DFT results

r²SCAN, quasi-harmonic to first order, at constant pressure, with the electrons' part, if any gives N₂ScZr (space group P4/mmm) a r2SCAN-calculated heat capacity Cp at 300 K of 78.4 J/(mol K).
r²SCAN+rVV10 gives melt-quenched amorphous Al₀.₅₉Sr₀.₂₉Hf₀.₁₂O₁.₄₁₅ (remark: a learned potential made the glass) a vibrational entropy at 300 K of 2.20 k_B per atom and an energy of zero-point motion of 76.8 meV per atom.
r2SCAN meta-GGA predicts that Ba7Al4Sn9 (space group Fmm2) has an E_above_hull of 9 meV per atom, a cohesive energy per atom of 3.53 eV atom⁻¹, a DOS at EF of 0.40 per eV per atom, an unenhanced Sommerfeld coefficient γ of 18.8 mJ/(mol K²), a crystallographic density Dx of 5.16 g/cm3 and a formation energy E_f calculated with spin–orbit coupling (SOC) of -0.637 eV atom⁻¹.
r2SCAN meta-GGA gives Hf2Zr (space group I4/mmm) an E_above_hull of 93 meV per atom, a cohesive energy per atom of 6.06 eV atom⁻¹, a DOS at EF of 1.37 per eV per atom, an unenhanced Sommerfeld coefficient γ of 9.69 mJ/(mol K²), a crystallographic density Dx of 10.91 g/cm3 and a formation energy E_f calculated with spin–orbit coupling (SOC) of 0.074 eV atom⁻¹.
PBEsol+DMFT gives ordered Hf₀.₇₅Ti₀.₂₅C (space group I4/mmm) an electronic specific-heat coefficient γ of 0.700 mJ/(mol K²).
r2SCAN meta-GGA gives Ga₅LaRh (space group P4/mmm) an E_above_hull of 73 meV per atom, a cohesive energy per atom of 3.96 eV atom⁻¹, a DOS at EF of 0.30 per eV per atom, an unenhanced Sommerfeld coefficient γ of 4.90 mJ/(mol K²) and a crystallographic density Dx of 7.21 g/cm3.
Experimentally, Rh (Fm-3m) has a linear thermal expansion coefficient of 8.3 10⁻⁶/K (273 to 373 K) and a Grüneisen parameter of 2.26 (at normal volume (V/V0 = 1)). Experimentally, Rh (fcc (A1), Fm-3m) has a linear thermal expansion coefficient of 8.5 10⁻⁶/K (273 to 373 K). Experimentally, Rh (fcc, Fm-3m) has a linear thermal expansion coefficient of 8.4 10⁻⁶/K and a heat capacity of 5.98 cal/(mol K) (298 K). DFT (PBEsol) gives Rh (space group R-3m) a softest optical mode frequency at q = 0 (negative if unstable) of 123.1 1/cm, an average linear thermal expansion coefficient at 300 K of 7.742 ppm/K, an in-plane (⊥ c) coefficient of linear thermal expansion at 300 K of 7.601 ppm/K, a linear thermal expansivity along c at 300 K of 8.024 ppm/K, an average Grüneisen parameter at 300 K of 2.284 and a heat capacity Cp at 300 K of 24.87 J/(mol K).
r2SCAN meta-GGA gives In₅Pd₆Sc (space group Cmmm) an E_above_hull of 4 meV per atom, a cohesive energy per atom of 4.06 eV atom⁻¹, a DOS at EF of 0.33 per eV per atom, an unenhanced Sommerfeld coefficient γ of 9.4 mJ/(mol K²) and a crystallographic density Dx of 9.98 g/cm3.
PBEsol+DMFT gives CoHfPtZr (space group F4̄3m) an electronic specific-heat coefficient γ of 16.356 mJ/(mol K²).
r2SCAN meta-GGA gives LaAl2C2 (space group P-3m1) an E_above_hull of 0.0 meV per atom, a cohesive energy per atom of 5.62 eV atom⁻¹, a DOS at EF of 0.22 per eV per atom, an unenhanced Sommerfeld coefficient γ of 2.60 mJ/(mol K²) and a crystallographic density Dx of 5.14 g/cm3.
r2SCAN meta-GGA predicts that TiFeRuSn (space group F-43m) has a S_vib(50 K) of 5.6 J/(mol K), a S_vib(100 K) of 28.0 J/(mol K), a S_vib(200 K) of 76.4 J/(mol K), a S_vib(298 K) of 111.6 J/(mol K), a S_vib(600 K) of 178.4 J/(mol K) and a S_vib(1000 K) of 228.4 J/(mol K).
PBEsol+DMFT predicts that the (112̄0) facet of AlCoRh₂ (space group P3m1) (8.0 Å thick film) has an electronic specific-heat coefficient γ of 36.380 mJ/(mol K²).